Calculated properties

When Ba3Ti2S7(101) surface (space group I4/mmm, tetragonal) (terminated by half a plane of Ba, with S beneath, from the bulk band edges) is calculated with r²SCAN, the surface EA is 4.21 eV.
We ran HSE on an O monovacancy in SrY2O4 (space group Fd-3m, cubic) (remark: further charges may be stable) and found that its (2+/+) charge transition level above the VBM is 2.60 eV, its (2+/+) charge transition level below the CBM is 2.67 eV, its (+/0) charge transition level above the VBM is 3.92 eV and its (+/0) charge transition level below the CBM is 1.36 eV.
We ran r2SCAN + SOC on NiPdCuAu (space group I-4m2, tetragonal) and found that its orbital magnetic moment of nickel with spins along the b axis is 0.069 μ_B, its orbital magnetic moment of palladium with spins along the b axis is 0.008 μ_B and its orbital magnetic moment of gold with spins along the b axis is 0.015 μ_B.
When C16H12CoN2O4 (space group Cc) is calculated with r2SCAN+rVV10, the hole effective mass m_h* at 2° from [001] is 4.6 m_0, the hole effective mass at 2 degrees from the direction perpendicular to the bc plane is 8.6 m_0 and the hole eff. mass (b direction) is 9.9 m_0.
We ran AMSET without the carriers' screening of phonons (r2SCAN's bands fitted to HSE06's, with spin-orbit coupling) on CsK(ClO4)2 (space group R-3m, rhombohedral) and found that its AMSET-calculated electron mobility μ_e at 600 K is 2 cm²/Vs, its peak n-type thermoelectric power factor S²σ at 600 K from AMSET is 0.7 μW/(cm K²), its AMSET-predicted Seebeck coefficient α at 600 K for 10¹⁹ cm⁻³ electron doping is -315 μV/K, its maximum n-type thermoelectric figure of merit at 600 K for an assumed κ_L is 0.04, its μ_e (AMSET, 600 K, second-best axis) is 2 cm²/Vs and its electron POP scattering rate at 600 K (undoped crystal) is 1375.8 per ps.
When a Pd dopant on an In site in alpha-CuInSe2 (1 in every 8 substituted) is calculated with r²SCAN, the cell parameter a is 5.805 Å, the lattice parameter c is 11.46 Å, the mean dopant-site bond length (CN = 4) is 2.488 Å and the change in cell volume per atom is -1.797 %.
We ran HISS on KTlTe2 (space group I4/mcm, tetragonal) and found that its hole eff. mass (directional harmonic avg.) is 0.619 m_0.
When the cubic Na2Se(110)/tetragonal CuGaSe2(110) heterojunction, coincidence cell 2 is calculated with r2SCAN+rVV10 with HSE06 band edges, the ΔE_v (Na2Se relative to CuGaSe2) is -1.12 eV and the ΔE_c (Na2Se relative to CuGaSe2) is 0.467 eV.